Calculated properties

r2SCAN+rVV10 run on GaTaCl₆ (No. 148) finished: energy above the hull (EAH) = 66 meV atom⁻¹, E_coh per atom = 3.83 eV per atom, density = 3.64 g/cm^3, energy of formation including the spin-orbit interaction = -1.427 eV per atom
r2SCAN+rVV10 run on C₉H₈ClN₉O₆ (No. 2) finished: energy above the hull (EAH) = 557 meV atom⁻¹, E_coh per atom = 4.58 eV per atom, density = 1.80 g/cm^3